Simulation summary

Within r2SCAN+U+rVV10 shifted to the HSE06 gap, MoLi4Br6F (F-43m, No. 216) is found to have a refractive index at long wavelengths of 1.81, an electronic permittivity of 3.28, a refractive index at 589 nm of 1.86, a Abbe number of 20, an onset of direct absorption at 1 per μm of 3.72 eV and a theoretical onset above band gap of 0.53 eV. Fe2TeO6 (P42/mnm) (at 300 K) was studied in r2SCAN+U, where its lattice thermal conductivity within one 100 nm grain (a) equals 11 W/(m K), its lattice thermal conductivity within one 100 nm grain (b) equals 11 W/(m K) and its lattice thermal conductivity within one 100 nm grain (c) equals 10 W/(m K). C7H11N3O (P21/m, No. 11) was studied in r2SCAN+rVV10, where its electron mass (at 7° from c) equals 2.4 m_e, its electron mass (along b) equals 3.9 m_e and its electron mass (at 7° from the normal to the bc plane) equals 13 m_e. La3GeN (P4/mbm, No. 127) was studied in r2SCAN+rVV10, where its site moments (Ge) equals -0.04 μB. Within HSE06 hybrid DFT, an Al–Al defect pair (Al(Y)–Al(Y)) in cubic yttrium sesquioxide (Ia-3, No. 206) (remark: shallow levels aren't counted) is found to have a lowest stable charge of -1 e. Within r2SCAN meta-GGA, Pb2Ti4O9F2 (C2/m) is found to have a bulk modulus of 130 GPa. Within r2SCAN meta-GGA, NbBa3KO6 (R-3c, No. 167) (T = 300 K) is found to have a cubic forces at classical thermal displacements percent of harmonic of 17, a four phonon percent of heat carrying phonons scattering of 7 and a tunnelling percent of conductivity of 12. VFeAg2S4 (Amm2, No. 38) (in the Ag2FeSnS4 lattice) was studied in MACE-MPA-0 (machine-learned potential), where its highest zone-centre vibration of the computed cell equals 303.0 cm⁻¹.